Computed values

| crystal | space group | case | method | volume [Å³/atom] |
|---|---|---|---|---|
| AlAs₃Ca₃ | No. 62 | - | r2SCAN+rVV10 | 24.3 |
| CSc₅Se₂ | No. 55 | - | r²SCAN | 18.6 |
| NbPtTa₂ | No. 123 | - | r2SCAN+SOC | 17.1 |
| Fe₂Y | No. 227 | - | PET-OMat-S (machine-learned potential) | 15.8 |
| LuV0.5Cr0.5O3 | Pnma | random alloy | r2SCAN+U | 10.8 |
| ordered Si₀.₅Sn₀.₅ | No. 44 | under uniaxial strain of -4.5% in the [001] direction | GGA-PBEsol | 27.7 |
| GaSbTe₂ | No. 166 | - | r2SCAN+rVV10 | 28.8 |
| BiSbSe₃ | No. 160 | at 3 gigapascals | optB88-vdW | 26.8 |
| BiNa₂S₄Y | No. 10 | - | r²SCAN | 23.3 |
| Ag₂MnO₆Pu | No. 2 | - | r2SCAN+U | 12.3 |
| La3Si2O | C2/c | - | r2SCAN+rVV10 | 24.9 |
| Ga4Al2N5P | Cm | - | PET-OMAD-S (machine-learned potential) | 12.4 |